{"compound": "magnesium zirconate", "space_group": "R3c", "method": "r2SCAN", "cell volume (hexagonal axes, Z = 6) [Å³]": 344.8, "volume per atom [Å³]": 11.49}
{"compound": "AuCu2GeTe4", "space_group": "I-42m", "method": "PET-MAD-S 1.6 (machine-learned potential)", "cell volume (16 atoms) [Å³]": 439.9}
{"compound": "HfNiBe", "space_group": "Cmcm", "method": "r2SCAN", "cell volume [Å³]": 309.8, "number of formula units Z": 8, "volume per atom [Å³]": 12.91}
{"compound": "β′-AgZn", "space_group": "Pm-3m", "method": "PET-OMAD-S (machine-learned potential)", "cell volume [Å³]": 30.23, "number of formula units Z": 1}
{"compound": "Nd2O2(O2)", "space_group": "C2/m", "method": "r2SCAN", "cell volume (12 atoms) [Å³]": 172.3}
{"compound": "Mg2CrN3", "space_group": "Cmc21", "method": "r2SCAN", "cell volume (Z = 4) [Å³]": 280.8, "volume per atom [Å³]": 11.70}
{"compound": "BaCu2O2", "space_group": "I41/amd", "method": "r2SCAN", "cell volume [Å³]": 329.8, "number of atoms in the cell": 20, "volume per atom [Å³]": 16.49}
{"compound": "CuNCO", "space_group": "Cm", "method": "rVV10", "cell volume [Å³]": 428.1, "number of atoms in the cell": 32}
{"compound": "ZrHfO4", "space_group": "P-4m2", "method": "PW91", "cell volume [Å³]": 68.74, "number of atoms in the cell": 6}
{"compound": "rutile germania", "space_group": "P42/mnm", "method": "PET-OMAD-S+D3(BJ) (machine-learned potential)", "cell volume (Z = 2) [Å³]": 55.80}
{"compound": "MoRh2Al", "space_group": "P4/mmm", "method": "r2SCAN+rVV10", "cell volume (Z = 1) [Å³]": 54.99}
{"compound": "Mo2Ni4Al3Ga3", "space_group": "I4/mmm", "method": "r2SCAN", "cell volume [Å³]": 309.1, "number of formula units Z": 2}
{"compound": "CSiO4", "space_group": "P-3m1", "method": "PBEsol", "cell volume (12 atoms) [Å³]": 165.1, "volume per atom [Å³]": 13.76}
{"compound": "LiC", "space_group": "Immm", "method": "r2SCAN", "cell volume (8 atoms) [Å³]": 93.28}
{"compound": "In2Ga3P3Bi2", "space_group": "R3m", "method": "PET-MAD-S 1.6 (machine-learned potential)", "cell volume (hexagonal axes, 30 atoms) [Å³]": 801.6}
{"compound": "TaZrSe2", "space_group": "P63/mmc", "method": "r2SCAN", "cell volume (8 atoms) [Å³]": 174.5}
{"compound": "Ti2PtCo", "space_group": "P4/mmm", "method": "RPBE", "cell volume (Z = 1) [Å³]": 59.58}
{"compound": "W", "space_group": "Fm-3m", "method": "EAM (force field)", "cell volume (4 atoms) [Å³]": 70.05}
{"compound": "InCl2I", "space_group": "C2/m", "method": "r2SCAN+D3(BJ)", "cell volume (16 atoms) [Å³]": 578.6, "volume per atom [Å³]": 36.16}
{"compound": "Ti3WAl2", "space_group": "P-3m1", "method": "r2SCAN+SOC", "cell volume [Å³]": 95.59, "number of atoms in the cell": 6}
{"compound": "TiTaOs2", "space_group": "Fm-3m", "method": "r2SCAN", "cell volume [Å³]": 244.6, "number of formula units Z": 4}
{"compound": "ScAlB2N4", "space_group": "Pm", "method": "PBEsol", "cell volume [Å³]": 70.17, "number of formula units Z": 1}
{"compound": "Y3Ni6Al2", "space_group": "Im-3m", "method": "r2SCAN", "cell volume [Å³]": 700.5, "number of formula units Z": 4}
{"compound": "Pb4CdSe5", "space_group": "Immm", "method": "GFN1-xTB (tight binding)", "cell volume (Z = 2) [Å³]": 526.1}
{"compound": "WReO6", "space_group": "P4/mmm", "method": "PBEsol", "cell volume (8 atoms) [Å³]": 108.7}
{"compound": "Ti6CoPd", "space_group": "Pm-3", "method": "r2SCAN", "cell volume [Å³]": 122.6, "number of atoms in the cell": 8}
{"compound": "SnGeSe4", "space_group": "Cmmm", "method": "MACE-MPA-0 (machine-learned potential)", "remark": "doubtful: it relaxed to a cell whose proportions differ from the given one's by over 8%", "cell volume [Å³]": 316.0, "number of atoms in the cell": 12}
{"compound": "AlB5N5As", "space_group": "P-6m2", "method": "rev-vdW-DF2", "cell volume (Z = 1) [Å³]": 152.5}
{"compound": "silicon carbide", "space_group": "P63/mmc", "method": "r2SCAN", "cell volume [Å³]": 336.0, "number of formula units Z": 16}
{"compound": "Au2Sn", "space_group": "Pnma", "method": "r2SCAN", "cell volume (12 atoms) [Å³]": 249.8}
{"compound": "SnSi4Ge4C", "space_group": "P1", "method": "PBEsol", "cell volume (10 atoms) [Å³]": 197.8}
{"compound": "K2NbRuO6", "space_group": "Fm-3m", "method": "TPSS", "cell volume (Z = 4) [Å³]": 496.1}